At the r²SCAN+rVV10 level, monoclinic USbS4 (space group P2/m) shows a formation energy relative to the convex hull of 75 meV/atom, a cohesive energy of the solid of 4.50 eV per atom, a mass per unit volume of 5.16 g cm⁻³ and an energy of formation including the spin-orbit interaction of -0.989 eV per atom.

At the DFT (r2SCAN) level, monoclinic Li3Tb2TmSe6 (space group C2/m) (remark: 4f levels left out) shows a formation energy relative to the convex hull of 1 meV/atom and a mass per unit volume of 5.90 g cm⁻³.

According to r²SCAN+rVV10, rhombohedral Cs4CdP2 (space group R-3m) has a formation energy relative to the convex hull of 0.0 meV/atom, a cohesive energy of the solid of 2.12 eV per atom and a mass per unit volume of 3.79 g cm⁻³.

According to DFT (r2SCAN), Ti2ON2 (space group P1) has a formation energy relative to the convex hull of 63 meV/atom, a cohesive energy of the solid of 6.49 eV per atom and a mass per unit volume of 4.43 g cm⁻³.

According to DFT (r2SCAN), orthorhombic Gd2(CN2)NCl (space group Cmmm) has a formation energy relative to the convex hull of 0.0 meV/atom, a cohesive energy of the solid of 6.02 eV per atom and a mass per unit volume of 5.95 g cm⁻³.

At the DFT (r2SCAN) level, monoclinic ordered In0.5Ga0.5F2 (space group C2/c) shows a formation energy relative to the convex hull of 31 meV/atom, a cohesive energy of the solid of 3.99 eV per atom and a mass per unit volume of 4.62 g cm⁻³.

According to r²SCAN+rVV10, orthorhombic Ce(NH3)6(BH4)3 (space group P21212) has a formation energy relative to the convex hull of 0.0 meV/atom, a cohesive energy of the solid of 3.45 eV per atom and a mass per unit volume of 1.51 g cm⁻³.

According to r²SCAN+rVV10, monoclinic Al2PuCl8 (space group C2/c) has a formation energy relative to the convex hull of 82 meV/atom, a cohesive energy of the solid of 3.93 eV per atom, a mass per unit volume of 3.22 g cm⁻³ and an energy of formation including the spin-orbit interaction of -1.923 eV per atom.

At the r²SCAN+U level, triclinic Fr3Pu2Cl8 (space group P-1) shows a formation energy relative to the convex hull of 15 meV/atom and a mass per unit volume of 4.57 g cm⁻³.

According to DFT (r2SCAN), ZnOs2O6 (space group P42/mnm) has a formation energy relative to the convex hull of 0.0 meV/atom, a cohesive energy of the solid of 5.10 eV per atom, a mass per unit volume of 9.23 g cm⁻³ and an energy of formation including the spin-orbit interaction of -1.240 eV per atom.

According to r²SCAN+U+rVV10, monoclinic Mn2PdO6 (space group C2/m) has a formation energy relative to the convex hull of 75 meV/atom and a mass per unit volume of 5.34 g cm⁻³.

According to r²SCAN+rVV10, orthorhombic Sr3AsN (space group Pnma) has a formation energy relative to the convex hull of 0.0 meV/atom, a cohesive energy of the solid of 3.88 eV per atom and a mass per unit volume of 4.49 g cm⁻³.